According to DFT (r2SCAN), CaMgGe (F4̄3m, no. 216) has a conventional cell volume (12 atoms) of 308.8 Å³ and a volume per atom of 25.73 Å³. At the r2SCAN+D3(BJ) level, HfPtSe4 (P-1) shows a unit-cell volume (12 atoms) of 287.2 Å³ and a volume per atom of 23.93 Å³. According to DFT (PBEsol), Pt₃Cu (Pmmm, no. 47) has a unit cell volume (4 atoms) of 57.15 Å³. According to DFT (r2SCAN), MgTaPd₂ (Cmmm, no. 65) (remark: doubtful) has a conventional cell volume of 254.9 Å³, a number of atoms in the cell of 16 and a volume per atom of 15.93 Å³. According to PET-MAD-S 1.6 (machine-learned potential), Y₂Ga₂Sn₂N (I4/mmm, no. 139) has a unit cell volume (Z = 2) of 295.5 Å³. At the DFT (r2SCAN) level, ZrNbCF (R3m, no. 160) shows a volume of the conventional unit cell (hexagonal axes, 12 atoms) of 200.6 Å³. According to r2SCAN+D3(BJ), EuGe2-type BaSi₂ has a conventional cell volume of 75.75 Å³ and a number of formula units Z of 1. At the r2SCAN+U level, CaV₂O₄ (P2/c, no. 13) shows a unit cell volume of 335.2 Å³ and a number of formula units Z of 4. According to DFT (r2SCAN), CrWO₄ (Cmmm, no. 65) has a unit-cell volume of 125.8 Å³ and a number of atoms in the cell of 12. At the DFT (r2SCAN) level, Y₃Ir₇B₂ (R3̄m, no. 166) shows a unit cell volume (hexagonal axes, 36 atoms) of 564.8 Å³ and a volume per atom of 15.69 Å³. According to DFT (r2SCAN), CaCr₂S₄ (Pnma, no. 62) has a cell volume V (Z = 4) of 502.6 Å³. According to SevenNet-l3i5 (machine-learned potential), Pb3STe2 (P-3m1) has a conventional cell volume (Z = 1) of 194.8 Å³. At the DFT (PBEsol) level, Mg₆AsP₂Br₃ (R32, no. 155) shows a unit-cell volume (hexagonal axes, Z = 3) of 889.3 Å³ and a volume per atom of 24.70 Å³. According to r2SCAN+rVV10, Hf₄Nb₂O₁₃ (P1, no. 1) has a unit cell volume (Z = 1) of 205.6 Å³. According to r2SCAN+D4, BaMnO3 (P63mc) has a cell volume V (Z = 2) of 134.6 Å³ and a volume per atom of 13.46 Å³. At the DFT (PBEsol) level, AgCuCl2 (R-3m) shows a cell volume (hexagonal axes, 12 atoms) of 213.8 Å³.